Computed values

At the r²SCAN level, orthorhombic InMgDy3 [Cmcm, no. 63] shows a volume of the unit cell of 554.4 Å³ and a number of atoms in the cell of 20.